Calculated properties

WC predicts that BaO (barium oxide) (P63/m) (remark: doubtful: it includes the strain energy of another functional's geometry) has an E − E_rocksalt of 119.4 meV atom⁻¹.